r2SCAN+U run on V3O7 (C2/c) finished: vibrational Helmholtz free energy at 50 K = 78 meV per atom, vibrational Helmholtz free energy at 100 K = 77 meV per atom, vibrational Helmholtz free energy at 200 K = 69 meV per atom, vibrational Helmholtz free energy at 298 K = 55 meV per atom, vibrational Helmholtz free energy at 600 K = -23 meV per atom, vibrational Helmholtz free energy at 1000 K = -180 meV per atom
r2SCAN+rVV10 run on HgVO3 (P-1) finished: vibrational Helmholtz free energy at 50 K = 64 meV per atom, vibrational Helmholtz free energy at 100 K = 61 meV per atom, vibrational Helmholtz free energy at 200 K = 46 meV per atom, vibrational Helmholtz free energy at 298 K = 23 meV per atom, vibrational Helmholtz free energy at 600 K = -82 meV per atom, vibrational Helmholtz free energy at 1000 K = -276 meV per atom
r2SCAN+rVV10 run on CuC2S2O6F6 (P-1) finished: vibrational Helmholtz free energy at 50 K = 96 meV per atom, vibrational Helmholtz free energy at 100 K = 93 meV per atom, vibrational Helmholtz free energy at 200 K = 82 meV per atom, vibrational Helmholtz free energy at 298 K = 65 meV per atom, vibrational Helmholtz free energy at 600 K = -18 meV per atom, vibrational Helmholtz free energy at 1000 K = -178 meV per atom
DFT-r2SCAN run on BaPr2PdO5 (P4/mbm) finished: vibrational Helmholtz free energy at 50 K = 49 meV per atom, vibrational Helmholtz free energy at 100 K = 47 meV per atom, vibrational Helmholtz free energy at 200 K = 33 meV per atom, vibrational Helmholtz free energy at 298 K = 10 meV per atom, vibrational Helmholtz free energy at 600 K = -100 meV per atom, vibrational Helmholtz free energy at 1000 K = -303 meV per atom